Formula  Symmetry  Theory  Remark  Total magnetic moment per formula unit [μB]
S3Sb4Te3  Pmc21  HSE06+D3  -  0.00
As2CdMgSeSr2  R3m  r²SCAN  -  0.00
Co4FeMnNi8Pd2  Fmmm  r2SCAN-L  another spin order may be lower  18.89
Al2CS  P-4m2  r²SCAN  -  0.00
CrTiTaO6  P42nm  r²SCAN  -  0.00
Pb2TiO4  P42/mbc  r²SCAN  -  0.00
AlTa3  Cmcm  r2SCAN+rVV10  -  0.00
FeGa2Sc6  P-62m  r²SCAN  -  0.84
Sb3Ti5  P63/mcm  GGA-PBEsol  the magnetic order is undecided  0.7
CrNa3O4  I-42m  r2SCAN+U  the magnetic order is undecided  1.00
O4TiV  Imm2  r2SCAN+rVV10  -  1.00
Cr2Ir5V  Immm  r²SCAN  -  0.75
Co3LaRh2  Cmmm  optPBE-vdW  another spin order may be lower  5.10
Al2SiCN2  P63mc  r2SCANh  -  0.00
CaCu5-type Co5La  -  GGA-PBE  -  6.93
Cu3K3Li2O12Ti4  C2/m  r2SCAN+U  -  0.00
Al2AsSb  R3m  r2SCAN+rVV10  -  0.00
FeNiSb2  P-3m1  r2SCAN+rVV10  -  0.00
Al3FeMn2  P4/mmm  SOGGA  -  0.00
Ti2CrIr  Fm-3m  r²SCAN  -  0.8
AgBaCuS4V  C2  HSE12  another spin order may be lower  1.00
F5IrTi  Cmmm  r2SCAN+U  -  0.00
GdMnO3  Pnma  GGA-PBE  in its own antiferromagnetic order  0.00
Mn2GaSi  P4/mmm  GGA-PBEsol  other calculations of this phase find no net moment  3.91
CuFe3Na2O8  P2  r²SCAN  -  0.00
Ba2CoLaO  C2/m  r²SCAN  -  1.44
AsCd7GdSe8Te7Zn8  Cm  r2SCAN+rVV10  the magnetic order is undecided  7.00
CrZn12  Im-3  LDA  not the ground state  1.98
IrI3  C2/m  r2SCAN+D4  -  0.00
Mo3Ni2Si  Fd-3m  GGA-PBE  -  0.00
KO8S2V  R-3  r2SCAN+U  -  2.00
Ca16Hf15O48Te  P1  r²SCAN  -  0.00